First-principles data

Q: What does HSE06 hybrid DFT give for C20H24Mo2N2O8 in P-1?
A: The computed bandgap energy is 2.4 eV.

Task: estimate the r²SCAN+rVV10 result for a niobium arsenide (001) [I41md]/Hf2N2S(01-11) [P-3m1] stack.
Answer: shortest nearest-neighbour distance across the interface 1.99 angstrom